Computed values

Compound & Symmetry & Theory & Unit cell volume (10 atoms) [Å³] \\
\hline
Mg2Sc2Ti & I4/mmm & GGA-PBEsol & 214.2 \\